We ran r2SCAN on tetragonal LiSc3Se4 (space group I4/mmm) and found that its bulk modulus is 76 GPa.
We ran HSE06 on a lanthanum–lanthanum defect pair (La_{Ca}–La_{Ca}) in cubic calcium fluoride (remark: the host may rearrange around La_Ca–La_Ca(-2); the host may rearrange around La_Ca(-2); some electrons of La_Ca(-2) may be the host's own; a lower state of La_Ca(-2) may be missing) and found that its binding energy (positive if they attract) (Fermi level at the conduction band's bottom) is 0.42 eV.
We ran r2SCAN on tetragonal Ni9GaSn2 (space group P4/mmm) and found that its states at Fermi level with spin-orbit coupling is 0.49 per eV per atom.
We ran r2SCAN on orthorhombic TiFe3Co4 (space group Pmmm) and found that its states at the Fermi level per eV per atom of its element (Ti 3d) is 0.69, its states at the Fermi level per eV per atom of its element (Fe 3d) is 0.33 and its states at the Fermi level per eV per atom of its element (Co 3d) is 0.14.
We ran r2SCAN on tetragonal Ba3ZnP2O (space group P4/mmm) (at 4.5 GPa) and found that its hole mass (harmonic mean over directions) is 0.329 m_e.
We ran r2SCAN on tetragonal Cd3Cr8GeS16 (space group P-4m2) and found that its calculated band gap is 0.32 eV.
We ran HSE06 on a neutral vacancy on the oxygen sublattice (V_{O}) (on the site with bonds of Hf 2.12, Hf 2.14, Hf 2.23, Hf 2.24 Å) in polar orthorhombic hafnium oxide (neutral charge state) (remark: this method missed its lab check) and found that its formation energy (against half a free O2 molecule) is 6.31 eV.
When orthorhombic InNb2F11 (space group Ibam) is calculated with r2SCAN, the mean Bader charge (In) is 1.04 e, the mean Bader charge (Nb) is 3.14 e and the mean Bader charge (F) is -0.67 e.
We ran r2SCAN on monoclinic Sr3Cu2Si4 (space group C2/m) and found that its field gradient Vzz (Cu) is 5.57 ×10²¹ V/m², its field gradient's asymmetry (Cu) is 0.36, its quadrupole coupling size (Cu) is 29.6 MHz and its highest NQR line (Cu) is 15.1 MHz.
We ran r2SCAN+U on triclinic BaV8O16 (space group P-1) and found that its magnetic moment is 0.40 μB per atom.
We ran r2SCAN on tetragonal HfZrGe2O8 (space group I-4m2) (at 300 kelvin) and found that its frequency below which heat is carried (50%) is 78 cm-1 and its frequency below which heat is carried (90%) is 222 cm-1.
We ran PBEsol on rhombohedral Cd2Mg2S3Te (space group R3m) and found that its volume is 25.8 Å³ per atom.
When KFeH4P4O14 (space group P-1) is calculated with r2SCAN+U+rVV10, the hole mass (at 20° from [11−1]) is 23 m_e and the hole mass (at 19° from the normal to the bc plane) is 38 m_e.
We ran r2SCAN+rVV10 with HSE06 band edges on KNbO3(010) on a BaSnO3(110) substrate, coincidence cell 2 and found that its valence offset (film less substrate) is 0.108 eV and its conduction offset (film less substrate) is 0.814 eV.
We ran PBEsol on tetragonal MoNbAl2 (space group P4/mmm) and found that its density of states within about 0.2 eV of the Fermi level is 0.672 states/eV per atom and its mean Fermi velocity is 5.296 10⁵ m/s.
When RhPS4 (space group P-1) (at 300 K) is calculated with r2SCAN+rVV10, the lattice thermal conductivity is 8.5 W/(m K), the isotopically pure lattice thermal conductivity is 8.5 W/(m K), the lattice thermal conductivity in 100 nm grains is 5.3 W/(m K), the lattice thermal diffusivity is 5.2 mm²/s, the isochoric heat capacity is 1.63 MJ/(m³ K) and the heat capacity weighted anharmonic linewidth percent of frequency is 0.97.
When tetragonal PtTiO4 (space group I41md) is calculated with r2SCAN, the mean linear thermal expansion at 300 K in the full quasi-harmonic approximation by r2SCAN is 3.9 10⁻⁶/K, the share of the positive part of the expansion at 300 K that modes with a negative Grüneisen parameter cancel, by r2SCAN is 1 % and the ratio of the lattice thermal conductivity to the linear expansion at 300 K in r2SCAN is 3.84 MW/m.
When tetragonal Ca2Cu3AuSn4 (space group P-4m2) is calculated with r2SCAN, the width of hyperbolic range is 0.00 eV and the mean interband ε2 from 800 to 2500 nm is 28.
We ran r2SCAN+rVV10 on monoclinic Y6Ge2AsSe3 (space group C2/m) and found that its unscreened plasma energy of free electrons is 3.28 eV, its least unscreened plasma energy over polarisations is 3.15 eV, its lowest plasmon is 0.85 eV, its width of clear window above plasmon is 0.00 eV, its sunlight absorbed by an opaque piece is 63 % and its daylight through a 10 nm film is 45 %.
When trigonal Rb2AgRhBr6 (space group P-3m1) is calculated with r2SCAN+rVV10, the electron mass (in the ab plane) is 0.73 m_e and the electron mass (along c) is 5.9 m_e.
We ran r2SCAN on monoclinic Y3Pt2Ga4 (space group C2/m) and found that its elastic constant (C46) is -4.6 GPa.
When the (110) face of cubic V3Fe (space group Pm-3n) (terminated by a half layer of V over V and Fe) is calculated with r2SCAN, the work function is 3.64 eV.
We ran HSE06 on the (100) face of tetragonal Sc2SnO2 (space group I4/mmm) (film 7.1 angstroms in thickness) and found that its calculated band gap is 0.00 eV.
We ran r2SCAN+rVV10 on Ag2AlTe3 (space group Cc) and found that its field gradient Vzz (Al) is -0.75 ×10²¹ V/m², its field gradient's asymmetry (Al) is 0.85, its quadrupole coupling size (Al) is 2.65 MHz and its highest NQR line (Al) is 0.719 MHz.